Simulation summary

* lanthanum sulfoiodide (Pbca): DD-r2SCANH with spin-orbit coupling DD-r²SCANH direct–fundamental gap difference Eg,dir − Eg 0.00 eV
* silver bismuth sulphide (Fd-3m): DD-r2SCANH with spin-orbit coupling DD-r²SCANH direct–fundamental gap difference Eg,dir − Eg 0.63 eV
* LiSnBr3 (R3c): DD-r2SCANH with spin-orbit coupling DD-r²SCANH direct–fundamental gap difference Eg,dir − Eg 0.03 eV
* NaAg3Bi2O6 (P-6c2): DD-r2SCANH with spin-orbit coupling DD-r²SCANH direct–fundamental gap difference Eg,dir − Eg 0.03 eV
* cesium zinc borate fluoride (R32): DD-r2SCANH with spin-orbit coupling DD-r²SCANH direct–fundamental gap difference Eg,dir − Eg 0.54 eV
* K2NaInAs2 (Ibam): DD-r2SCANH with spin-orbit coupling DD-r²SCANH direct–fundamental gap difference Eg,dir − Eg 0.00 eV